Computed values

compound; symmetry; method; elastic tensor component C11 [GPa]; elastic tensor component C12 [GPa]; elastic tensor component C13 [GPa]; elastic tensor component C22 [GPa]; elastic tensor component C23 [GPa]; elastic tensor component C33 [GPa]
monoclinic Rb3GaO3; C2/m, monoclinic; r2SCAN; 79.4; 19.7; 44.3; 58.3; 23.1; 55.9